First-principles data

| Crystal | Theory | Remark | Result |
|---|---|---|---|
| cubic TaN(100) grown on monoclinic HgCdO2(010) | r²SCAN+rVV10 | this method failed a lab check: work of separation | ideal work of separation (W_sep) 3.27 J/m^2 |
| α-MoB(001) grown on monoclinic TaSb2(001) | r²SCAN+rVV10 | - | ideal work of separation (W_sep) 3.34 J/m^2; shortest distance across the interface 2.21 angstrom; Φ(MoB) − Φ(TaSb2) 0.96 eV |
| Pca21 HfO2(110) on F-43m CdS(110) | r²SCAN+rVV10 | - | ideal work of separation (W_sep) 0.952 J/m^2; shortest distance across the interface 2.17 angstrom; interface dipole potential -0.927 eV |
| tetragonal Bi2O2Te(103) grown on tetragonal InGaP2(100) [zincblende (110)] | r²SCAN+rVV10 | - | ideal work of separation (W_sep) 0.71 J/m^2; shortest distance across the interface 1.94 angstrom; interface dipole potential -0.69 eV |
| P42/mnm IrO2(101) on P-1 HfZrO4(110) [baddeleyite (110)] | r²SCAN+rVV10 | this method failed a lab check: work of separation | ideal work of separation (W_sep) 1.61 J/m^2 |
| Ta-terminated Ta2AlC(0001)–Sn(100) interface | r²SCAN+rVV10 | - | separation work 3.28 J/m^2; work of adhesion Wad (at most 2γ_metal) 1.19 J/m^2; Young contact angle θY 0 deg; vertical distance across the interface 2.35 angstrom |
| orthorhombic Sr2Ta2O7(010) grown on cubic ZnSe(110) | r²SCAN+rVV10 | - | ideal work of separation (W_sep) 0.79 J/m^2; shortest distance across the interface 2.08 angstrom; interface dipole potential -1.38 eV |
| hexagonal Hf5Si3(10-10) grown on L12 CuAu3(110) | r²SCAN+rVV10 | - | ideal work of separation (W_sep) 4.06 J/m^2; shortest distance across the interface 2.39 angstrom; Φ(Hf5Si3) − Φ(CuAu3) -1.20 eV |
| α-SrTa2O6(100) grown on cubic ZnSe(110) | r²SCAN+rVV10 | - | ideal work of separation (W_sep) 0.88 J/m^2; shortest distance across the interface 2.04 angstrom; interface dipole potential -1.73 eV |
| cubic TaN(100) grown on Mn5Si3-type Y5Si3(10-10) | r²SCAN+rVV10 | - | ideal work of separation (W_sep) 2.25 J/m^2; shortest distance across the interface 2.41 angstrom; Φ(TaN) − Φ(Y5Si3) 0.51 eV |
| Pm-3m SrTiO3(100) on F-43m ZnS(100), fit 2 | r²SCAN+rVV10 | - | ideal work of separation (W_sep) 1.14 J/m^2; shortest distance across the interface 1.94 angstrom; interface dipole potential -0.150 eV |
| zircon-type HfSiO4(101) grown on tetragonal InGaSb2(100) [zincblende (110)] | r²SCAN+rVV10 | - | ideal work of separation (W_sep) 0.547 J/m^2; shortest distance across the interface 2.32 angstrom; interface dipole potential -0.470 eV |
| P21/c Pd7Se2(001) on Pnma TiSi(001) | r²SCAN+rVV10 | - | ideal work of separation (W_sep) 3.63 J/m^2; shortest distance across the interface 2.25 angstrom; Φ(Pd7Se2) − Φ(TiSi) 0.936 eV |
| cubic SrSe(100) grown on rhombohedral Bi2Te2S(0001) | r²SCAN+rVV10 | - | ideal work of separation (W_sep) 0.30 J/m^2; shortest distance across the interface 3.58 angstrom |
| cubic TaIr3(100) grown on L-Mg2NF(001) | r²SCAN+rVV10 | this method failed a lab check: work of separation | ideal work of separation (W_sep) 1.96 J/m^2 |
| 1T-PtTe2(0001) grown on hexagonal NbN(10-10) | r²SCAN+rVV10 | - | ideal work of separation (W_sep) 0.50 J/m^2; shortest distance across the interface 2.95 angstrom; Φ(PtTe2) − Φ(NbN) -1.07 eV |